Simulation summary

Crystal	Space group	System	Functional	Remark	Result
RhTe6I3	R-3c, no. 167	hydrogen in an interstitial position (H_{i})	r²SCAN+rVV10 with HSE06 band edges	-	zero phonon line (hole capture at charge 0) 1.02 eV; relaxation energy (hole capture at charge 0) 0.37 eV; emission peak if radiative (hole capture at charge 0) 0.65 eV; emission width at 300 K (hole capture at charge 0) 0.34 eV
karrooite (magnesium dititanate)	-	fluorine substituting for oxygen (F_{O}), site 4c at 0 0.78 0.25	r²SCAN with HSE06 band edges	further charges may be stable	zero phonon line (hole capture at charge 0) 4.04 eV; relaxation energy (hole capture at charge 0) 0.48 eV; mean phonon energy (hole capture at charge 0) 80 meV; lower bound on the Huang Rhys factor (hole capture at charge 0) 6.0; classical barrier to nonradiative capture (hole capture at charge 0) 6.62 eV; emission peak if radiative (hole capture at charge 0) 3.56 eV
2H-molybdenum diselenide	-	molybdenum antisite on the selenium site (Mo_{Se})	r²SCAN+rVV10 with HSE06 band edges	-	zero phonon line (electron capture at charge +1) 1.09 eV; relaxation energy (electron capture at charge +1) 0.08 eV; emission peak if radiative (electron capture at charge +1) 1.01 eV; emission width at 300 K (electron capture at charge +1) 0.15 eV
InSe3	P1, no. 1	selenium vacancy defect (Vac_{Se}), site 1a at 0.98 0.73 0.35	r²SCAN+rVV10 with HSE06 band edges	further charges may be stable	zero phonon line (electron capture at charge +1) 1.14 eV; relaxation energy (electron capture at charge +1) 0.64 eV; emission peak if radiative (electron capture at charge +1) 0.50 eV; emission width at 300 K (electron capture at charge +1) 0.43 eV
HfZrO4	Cmmm	W on Zr's site	DD-RSH-CAM	-	zero phonon line (hole capture at charge +1) 3.35 eV; relaxation energy (hole capture at charge +1) 1.32 eV; mean phonon energy (hole capture at charge +1) 80 meV; lower bound on the Huang Rhys factor (hole capture at charge +1) 16.4; classical barrier to nonradiative capture (hole capture at charge +1) 0.78 eV; emission peak if radiative (hole capture at charge +1) 2.03 eV
ordered Sc0.125Ga0.875N	Cm, no. 8	scandium vacancy defect (Vac_{Sc})	r²SCAN with HSE06 band edges	-	zero phonon line (hole capture at charge -1) 1.85 eV; relaxation energy (hole capture at charge -1) 0.34 eV; mean phonon energy (hole capture at charge -1) 52 meV; lower bound on the Huang Rhys factor (hole capture at charge -1) 6.6; classical barrier to nonradiative capture (hole capture at charge -1) 1.64 eV; emission peak if radiative (hole capture at charge -1) 1.50 eV
antiperovskite Mg3BiN	-	nitrogen self-interstitial (N_{i})	r²SCAN with HSE06 band edges	-	zero phonon line (electron capture at charge 0) 0.79 eV; relaxation energy (electron capture at charge 0) 0.16 eV; mean phonon energy (electron capture at charge 0) 37 meV; lower bound on the Huang Rhys factor (electron capture at charge 0) 4.2; classical barrier to nonradiative capture (electron capture at charge 0) 0.64 eV; emission peak if radiative (electron capture at charge 0) 0.63 eV
AlN (aluminum nitride)	P42/mnm, no. 136	aluminum vacancy defect (Vac_{Al})	r²SCAN with HSE06 band edges	-	zero phonon line (electron capture at charge -2) 1.72 eV; relaxation energy (electron capture at charge -2) 0.68 eV; mean phonon energy (electron capture at charge -2) 84 meV; lower bound on the Huang Rhys factor (electron capture at charge -2) 8.1; classical barrier to nonradiative capture (electron capture at charge -2) 0.40 eV; emission peak if radiative (electron capture at charge -2) 1.04 eV
Cd4BeSe5	I-4	Se on Cd's site	r²SCAN+rVV10 with HSE06 band edges	further charges may be stable	zero phonon line (electron capture at charge +1) 1.51 eV; relaxation energy (electron capture at charge +1) 0.53 eV; mean phonon energy (electron capture at charge +1) 22 meV; lower bound on the Huang Rhys factor (electron capture at charge +1) 24.2; classical barrier to nonradiative capture (electron capture at charge +1) 0.44 eV; emission peak if radiative (electron capture at charge +1) 0.97 eV
Ca5Ga6O14	Cmc21	interstitial Ga	r²SCAN with HSE06 band edges	further charges may be stable	zero phonon line (hole capture at charge +1) 2.47 eV; relaxation energy (hole capture at charge +1) 1.82 eV; mean phonon energy (hole capture at charge +1) 38 meV; classical barrier to nonradiative capture (hole capture at charge +1) 0.06 eV
YSc3O6	Ia-3, no. 206	scandium self-interstitial (Sc_{i})	r²SCAN with HSE06 band edges	further charges may be stable	zero phonon line (hole capture at charge +2) 4.07 eV; relaxation energy (hole capture at charge +2) 0.71 eV; mean phonon energy (hole capture at charge +2) 72 meV; lower bound on the Huang Rhys factor (hole capture at charge +2) 9.8; classical barrier to nonradiative capture (hole capture at charge +2) 4.00 eV; emission peak if radiative (hole capture at charge +2) 3.37 eV
Sr2MgWO6 (strontium magnesium tungstate)	I4/m, no. 87	strontium antisite on the magnesium site (Sr_{Mg})	r²SCAN with HSE06 band edges	-	zero phonon line (electron capture at charge +1) 3.43 eV; relaxation energy (electron capture at charge +1) 1.50 eV; mean phonon energy (electron capture at charge +1) 56 meV; lower bound on the Huang Rhys factor (electron capture at charge +1) 26.9; classical barrier to nonradiative capture (electron capture at charge +1) 0.62 eV; emission peak if radiative (electron capture at charge +1) 1.92 eV